- Cd3SbTeSe3I in No. 186: HSE computed band-gap energy 2.62 eV
- CdGeN2 in I-42d: r²SCAN O2 mass uptake (step 1) 15.0 %
- antifluorite Rb2S in Fm-3m: GGA-PBEsol (remark: doubtful) harmonic mean of the directional hole effective masses 2.512 m₀
- nickel tin antimonide Ni3Sn2Sb2 in No. 12: LDA density of states within about 0.2 eV of the Fermi energy 0.421 states/eV per atom